Crystal; Symmetry; System; Theory; Remark; Result
Na3AlTe3; P2_1/c; -; r2SCAN+rVV10; -; "B/G ratio 2.33; longitudinal wave speed cL 2.86 km s⁻¹; transverse acoustic velocity 1.50 km s⁻¹; average speed of sound 1.67 km s⁻¹; θD 159 K; lower limit of lattice thermal conductivity 0.33 W/m-K"
Co3RhPt4; Pmma; -; r2SCAN meta-GGA; -; "Fermi-level DOS including spin-orbit effects 0.81 per eV per atom; atomisation energy per atom including spin-orbit effects 5.06 eV per atom"
P212121 BaSiO3(001) on R-3 ZnSnF6(11-20); -; -; r2SCAN+rVV10 with HSE06 band edges; -; "valence band lineup (BaSiO3 measured from ZnSnF6) 2.59 eV; conduction band lineup (BaSiO3 measured from ZnSnF6) 2.73 eV"
Sr2CrTiO6; C2/m; -; HSE06 hybrid DFT; -; largest absolute integrated magnetization in any Cr atomic sphere 1.65 μ_B
Y4Se3SCl4; Fmm2; -; r2SCAN meta-GGA; doubtful; conduction-band effective mass 1.47 m_0
BaSbBr; P2_1/m; evaluated at temperature T = 300 K; r2SCAN+rVV10; -; "wavenumber below which vibrational modes carry 50% of the heat current 55 cm^-1; wavenumber below which vibrational modes carry 90% of the heat current 99 cm^-1"
Zn5S3Te2; C2; +3% uniaxial strain along [010], other dimensions held; PET-OMat-S (machine-learned potential); -; lowest zone-center optical phonon frequency (negative if imaginary) 69.42 cm^-1
Li2MoO3(TeO3); P2_1/c; -; HSEsol; -; computed Eg^dir 4.33 eV